Formula & Space group & System & Functional & Result \\
\hline
FrBe$_2$BO$_3$F$_2$ & R32 & +2% biaxial strain in (0001), no Poisson relaxation & BEEF-vdW & strain energy E$_s$ 7.247 meV atom⁻¹; mean in-plane normal stress in the tension-positive convention 4.111 GPa \\
RbYIn$_2$Br$_6$ & R3 & +1.6% biaxial strain in (10-10), no Poisson relaxation & DFT-PBEsol & strain energy E$_s$ 1.426 meV atom⁻¹; mean in-plane normal stress in the tension-positive convention 0.405 GPa \\
indium gallium zinc oxide & R3m & ε$_{biax}$ = -1% in the (0001) plane & DFT-PBEsol & strain energy E$_s$ 2.107 meV atom⁻¹; mean in-plane normal stress in the tension-positive convention -2.849 GPa \\
MgZnO2 & Pmn21 & +1.6% biaxial strain in the (001) plane & optPBE-vdW & strain energy E$_s$ 2.765 meV atom⁻¹; mean in-plane normal stress in the tension-positive convention 2.172 GPa \\
Cd$_3$PBrI$_2$ & Pm & under uniaxial strain of -0.75% in the [010] direction & CHGNet 0.3.0 (machine-learned potential) & strain energy E$_s$ 0.039 meV atom⁻¹; stress along the uniaxial loading direction (positive for tension) -0.028 GPa \\
Ni$_2$Ga$_2$Sn & P-3m1 & ε$_{biax}$ = -3% in the (0001) plane & CHGNet 0.3.0 (machine-learned potential) & strain energy E$_s$ 8.676 meV atom⁻¹; mean in-plane normal stress in the tension-positive convention -1.675 GPa \\
Pb3SnTe4 & C2/m & -1% biaxial strain in the (001) plane & DFT-PBEsol & strain energy E$_s$ 1.874 meV atom⁻¹; mean in-plane normal stress in the tension-positive convention -0.914 GPa \\
Cd$_2$HgZnS$_4$ & Pm & ε$_{biax}$ = +3% in the (001) plane & Stillinger-Weber (force field) & strain energy E$_s$ 15.80 meV atom⁻¹; mean in-plane normal stress in the tension-positive convention 3.500 GPa \\